MS-B86bl run on AuNi3 (No. 221) finished: unit cell volume (Z = 1) = 48.77 Å³
DFT (PBEsol) run on CsCl-type CoGa finished: unit cell volume (Z = 1) = 22.90 Å³
r2SCAN meta-GGA run on La3FeAl3Ge2 (P-62m) finished: unit cell volume (Z = 1) = 202.6 Å³
PET-OMAD-S (machine-learned potential) run on PbGe2Si5 (Pmm2) finished: unit cell volume = 181.4 Å³, number of atoms in the cell = 8, volume per atom = 22.67 Å³
BLYP run on SrBiAsO6 (No. 149) finished: unit cell volume (9 atoms) = 138.7 Å³
r2SCANh run on Tl3CuNb2Se12 (No. 14) finished: unit cell volume = 2004 Å³, number of atoms in the cell = 72
MACE-MPA-0 (machine-learned potential) run on Zr2Ta2Rh (No. 139) finished: unit cell volume (Z = 2) = 188.0 Å³
DFT (PBEsol) run on AlBP2 (No. 31) finished: unit cell volume = 124.2 Å³, number of formula units Z = 2, volume per atom = 15.53 Å³
r2SCAN+SOC run on LiPF6 (lithium hexafluorophosphate) (No. 225) finished: unit cell volume = 381.3 Å³, number of atoms in the cell = 32
PET-OMat-S (machine-learned potential) run on Ag2CdPbTe4 (No. 121) finished: unit cell volume = 571.9 Å³, number of atoms in the cell = 16
DFT (PBEsol) run on PtCoAl2 (No. 225) finished: unit cell volume = 207.8 Å³, number of formula units Z = 4
r2SCAN+rVV10 run on SnS3 (No. 1) finished: unit cell volume (Z = 18) = 1766 Å³, volume per atom = 24.53 Å³
DFT-LDA run on NaO (Cmce) finished: unit cell volume = 192.0 Å³, number of atoms in the cell = 16
r2SCANh run on NaCu3O2 (No. 72) finished: unit cell volume (Z = 4) = 304.8 Å³
DFT (PBEsol) run on NbMoO4 (No. 31) finished: unit cell volume (12 atoms) = 134.9 Å³, volume per atom = 11.24 Å³
PET-OMAD-S (machine-learned potential) run on Sr2CdO3 (P-3m1) finished: unit cell volume (Z = 1) = 91.80 Å³
optPBE-vdW run on LaPdPb (P63mc) finished: unit cell volume = 156.6 Å³, number of formula units Z = 2
r2SCAN+rVV10 run on La3SnC (No. 221) finished: unit cell volume = 140.7 Å³, number of atoms in the cell = 5
DFT (PBEsol) run on L12 Fe3Ge finished: unit cell volume (4 atoms) = 46.03 Å³, volume per atom = 11.51 Å³
r2SCAN meta-GGA run on Na2Se2O7 (No. 2) finished: unit cell volume (22 atoms) = 308.0 Å³
PET-OMat-S (machine-learned potential) run on NaCdInS3 (No. 8) finished: unit cell volume = 326.5 Å³, number of atoms in the cell = 12, volume per atom = 27.21 Å³
DFT (PBE) run on Hf3ZrV2Re6 (No. 156) finished: unit cell volume = 205.4 Å³, number of formula units Z = 1, volume per atom = 17.12 Å³
LDA+U run on BaPbMoWO8 (No. 82) finished: unit cell volume (24 atoms) = 358.7 Å³
MACE-MPA-0 (machine-learned potential) run on W3Ag (Cmmm) finished: unit cell volume (Z = 2) = 130.5 Å³